Simulation summary

1. BaCaSi4 [Pbam]: r²SCAN Ba 5d partial density of states at the Fermi level per eV per Ba atom 0.51, Ca 3d partial density of states at the Fermi level per eV per Ca atom 0.47, Si 3p partial density of states at the Fermi level per eV per Si atom 0.29